Simulation summary

Task: estimate the r2SCAN with the gap of HSE06, with independent particles result for alpha-Zr2N2S.
Answer: maximum refractive index over all polarization directions at a wavelength of 1550 nm 2.85